Sc3RhAl3Si2 in P-62m | r2SCAN | states at the Fermi level per eV per atom of its element (Sc 3d) 0.53 | states at the Fermi level per eV per atom of its element (Rh 4d) 0.29 | states at the Fermi level per eV per atom of its element (Al 3p) 0.16 | states at the Fermi level per eV per atom of its element (Si 3p) 0.071
ReAlGe in I4mm, at 600 K | r2SCAN | frequency below which heat is carried in 100 nm grains (50%) 112 cm-1 | frequency below which heat is carried in 100 nm grains (90%) 173 cm-1
elemental silicon in C2/m, No. 12, at 300 K | r2SCAN | cubic forces at classical thermal displacements percent of harmonic 15 | four phonon percent of heat carrying phonons scattering 6 | tunnelling percent of conductivity 0.00
CuP10 in P-1, electrons | r2SCAN with spin–orbit coupling (remark: The undoped crystal's own electrons and holes change the coefficient by 10 μV/K or more up to 10¹⁸ per cm³ at 900 K, and the second set's often at heavier doping and lower temperature too. Those values hang on the gap, and on giving electrons and holes the same relaxation time. r2SCAN usually makes a gap too narrow. HSE06 gives these bands a gap of 1.67 eV) | highest power factor over relaxation time (300 K) 11 ×10¹⁰ W/(m K² s) | highest power factor over relaxation time (600 K) 19 ×10¹⁰ W/(m K² s) | highest power factor over relaxation time (900 K) 23 ×10¹⁰ W/(m K² s)
Ca₃Rh₂P₃ in Cmcm, No. 63 | r2SCAN | mean Bader charge (Ca) 1.38 e | mean Bader charge (Rh) -0.52 e | mean Bader charge (P) -1.03 e
Rb₃IrH₆ in Fm3̄m, No. 225 | r2SCAN | gap slope with pressure 126 meV/GPa | calculated gap slope with log volume -3.34 eV | calculated least direct gap slope with log volume -3.39 eV | hydrostatic bulk modulus 26.5 GPa
Y₄Zr₃O₁₂ in P1, No. 1 | r2SCAN | elastic constant (C24) 12.3 GPa | elastic constant (C25) -11.1 GPa | elastic constant (C26) 4.2 GPa | elastic constant (C34) -1.3 GPa | elastic constant (C35) 12.2 GPa | elastic constant (C36) -10.0 GPa
beta-disodium disulfide in P6₃/mmc, No. 194 | HSEsol | calculated band gap 2.33 eV
Ni4Sn5Ge3 in P-43m, +0.8% uniaxial strain along [001] | LDA (remark: doubtful) | density of states within about 0.4 eV of the Fermi level 0.357 states/eV per atom
Zr₅Fe₂Au in I4/mcm, No. 140 | r2SCAN | states at the Fermi level 0.82 per eV per atom
C₁₀H₁₂FNO₃ in P2₁, No. 4 | r2SCAN+rVV10 | volume 8.9 Å³ per atom
Co2RhS4 in C2/m | HSE06 | calculated band gap 0.00 eV
Ti₆PdGe in Pm3̄, No. 200 | the RPA on formation and cohesion (on r2SCAN's orbitals) | cohesive energy by the RPA 4.75 eV per atom
Mg2ZnO3 in P-6m2, +2% biaxial strain in the (0001) plane | r2SCAN | lattice constant a 3.545 Å | lattice constant c 12.52 Å | density 3.948 g/cm³ | mean distance to the nearest neighbour 2.047 Å | shortest distance from Mg to its first shell of neighbours 2.047 Å | longest distance from Mg to its first shell of neighbours 2.094 Å
CaLaON in P4/mmm, No. 123 | r2SCAN with spin–orbit coupling (remark: The undoped crystal's own electrons and holes change the coefficient by 10 μV/K or more up to 10¹⁹ per cm³ at 600 K and up to 10²⁰ at 900 K, and the second set's often at heavier doping and lower temperature too. Those values, of which some even have their sign reversed, hang on the gap, and on giving electrons and holes the same relaxation time. r2SCAN usually makes a gap too narrow. HSE06 gives these bands a gap of 0.90 eV) | undoped conductivity over relaxation time (300 K) 0.0049 ×10¹⁸ per Ω m s | undoped conductivity over relaxation time (600 K) 0.24 ×10¹⁸ per Ω m s | undoped conductivity over relaxation time (900 K) 1.2 ×10¹⁸ per Ω m s
V12RuGe3 in Pmmm | r2SCAN | absorption of a small sphere in water (400 to 700 nm) 11 μm²/μm³ | absorption of a small sphere in water (700 to 1350 nm) 3.0 μm²/μm³
Ca₄MgIn in C2/m, No. 12 | r2SCAN | volume 34.0 Å³ per atom
Ca₃Cu₄Sn₄ in Immm, No. 71 | r2SCAN | mean Bader basin volume (Ca) 14.2 Å³ | mean Bader basin volume (Cu) 18.0 Å³ | mean Bader basin volume (Sn) 30.3 Å³
Ge₄SiO₄TeSe₅ in C222₁, No. 20 | r2SCAN | formation energy -1.07 eV per atom
Na3FeSc2Ir2O9 in P-6m2 | r2SCAN | net magnetic moment 0.00 μB per atom
kotulskite (palladium monotelluride) in P6₃/mmc, No. 194, (101̄0)-oriented surface | PBEsol | surface energy 0.57 J/m²
In₂GaPuBr₆ in R3, No. 146 | r2SCAN+rVV10 | mean electron effective mass 24.00 electron masses
PbSnGeTe₃ in Cm, No. 8, temperature: 300 | r2SCAN+rVV10 | lattice thermal conductivity in its best direction at 300 K by the Boltzmann equation in r2SCAN 1.16 W/(m K) | mean lattice thermal conductivity with one isotope of each element at 300 K by the Boltzmann equation in r2SCAN 1.01 W/(m K) | share of the heat-carrying phonons' scattering that is by four-phonon collisions at 300 K by the Boltzmann equation in r2SCAN 15.5 % | free path beyond which half of the heat is carried at 300 K by the Boltzmann equation in r2SCAN 7.1 nm | lattice thermal conductivity along a at 300 K by the Boltzmann equation in r2SCAN 1.02 W/(m K) | lattice thermal conductivity along b at 300 K by the Boltzmann equation in r2SCAN 1.04 W/(m K)
CrNbSe₄S in P2₁/m, No. 11, at 600 K | r2SCAN+rVV10 | frequency below which heat is carried (50%) 52 cm-1 | frequency below which heat is carried (90%) 120 cm-1